DFT results

CaGeB2O6 [#148] by Boltzmann equation in r2SCAN => proportion of κL due to wave-like phonon tunnelling at 300 K (Boltzmann equation, r2SCAN) 2.15 %, ratio of maximum to minimum directional lattice thermal conductivity at 300 K from the Boltzmann transport equation with the r2SCAN functional 1.85, lowest principal lattice thermal conductivity at 300 K from the phonon Boltzmann equation with r2SCAN force constants 8.37 W/(m·K), average phonon linewidth-to-frequency ratio at 300 K from the Boltzmann transport equation with r2SCAN 1.09 %, average lattice thermal conductivity at 300 K (r2SCAN) 13.09 W/(m·K)
magnesium tungsten nitride (Mg3WN4) [#31] by Boltzmann equation in r2SCAN => proportion of κL due to wave-like phonon tunnelling at 300 K (Boltzmann equation, r2SCAN) 0.62 %, ratio of maximum to minimum directional lattice thermal conductivity at 300 K from the Boltzmann transport equation with the r2SCAN functional 1.30, lowest directional κL at 300 K (r2SCAN) 31.3 W/(m·K), average phonon linewidth-to-frequency ratio at 300 K from the Boltzmann transport equation with r2SCAN 0.65 %, lattice thermal conductivity (κxx + κyy + κzz)/3 at 300 K (r2SCAN, BTE) 36.69 W/(m·K)
GaCuSeS [#24] by Boltzmann equation in r2SCAN => proportion of κL due to wave-like phonon tunnelling at 300 K (Boltzmann equation, r2SCAN) 1.70 %, ratio of maximum to minimum directional lattice thermal conductivity at 300 K from the Boltzmann transport equation with the r2SCAN functional 1.05, lowest principal lattice thermal conductivity at 300 K from the phonon Boltzmann equation with r2SCAN force constants 6.92 W/(m·K), average phonon linewidth-to-frequency ratio at 300 K from the Boltzmann transport equation with r2SCAN 2.27 %, lattice thermal conductivity (κxx + κyy + κzz)/3 at 300 K (r2SCAN, BTE) 7.11 W/(m·K)
calcium tantalum oxide (Ca4Ta2O9) [#165] by Boltzmann equation in r2SCAN => proportion of κL due to wave-like phonon tunnelling at 300 K (Boltzmann equation, r2SCAN) 10.31 %, ratio of maximum to minimum directional lattice thermal conductivity at 300 K from the Boltzmann transport equation with the r2SCAN functional 1.07, lowest principal lattice thermal conductivity at 300 K from the phonon Boltzmann equation with r2SCAN force constants 4.74 W/(m·K), average phonon linewidth-to-frequency ratio at 300 K from the Boltzmann transport equation with r2SCAN 2.04 %, lattice thermal conductivity (κxx + κyy + κzz)/3 at 300 K (r2SCAN, BTE) 4.86 W/(m·K)
KLuMg6S8 [R-3m] by Boltzmann equation in r2SCAN => proportion of κL due to wave-like phonon tunnelling at 300 K (Boltzmann equation, r2SCAN) 2.00 %, κL,max/κL,min (r2SCAN, 300 K) 5.3, lowest directional κL at 300 K (r2SCAN) 2.47 W/(m·K), mean fractional phonon linewidth ⟨Γ/ω⟩ at T = 300 K from r²SCAN 1.0 %, lattice thermal conductivity (κxx + κyy + κzz)/3 at 300 K (r2SCAN, BTE) 9.59 W/(m·K)
CuFeCr4Se8 [F-43m] by Boltzmann equation in r2SCAN => proportion of κL due to wave-like phonon tunnelling at 300 K (Boltzmann equation, r2SCAN) 1.93 %, average phonon linewidth-to-frequency ratio at 300 K from the Boltzmann transport equation with r2SCAN 0.70 %
CdCu2SiSe2S2 [#5] by Boltzmann equation in r2SCAN => proportion of κL due to wave-like phonon tunnelling at 300 K (Boltzmann equation, r2SCAN) 2.98 %, κL,max/κL,min (r2SCAN, 300 K) 1.21, lowest directional κL at 300 K (r2SCAN) 2.92 W/(m·K), mean fractional phonon linewidth ⟨Γ/ω⟩ at T = 300 K from r²SCAN 3.4 %, lattice thermal conductivity (κxx + κyy + κzz)/3 at 300 K (r2SCAN, BTE) 3.28 W/(m·K)
barium tritelluride (BaTe3) [#113] by Boltzmann equation in r2SCAN => proportion of κL due to wave-like phonon tunnelling at 300 K (Boltzmann equation, r2SCAN) 13.26 %, ratio of maximum to minimum directional lattice thermal conductivity at 300 K from the Boltzmann transport equation with the r2SCAN functional 1.17, lowest principal lattice thermal conductivity at 300 K from the phonon Boltzmann equation with r2SCAN force constants 0.59 W/(m·K), average phonon linewidth-to-frequency ratio at 300 K from the Boltzmann transport equation with r2SCAN 3.63 %, average lattice thermal conductivity at 300 K (r2SCAN) 0.621 W/(m·K)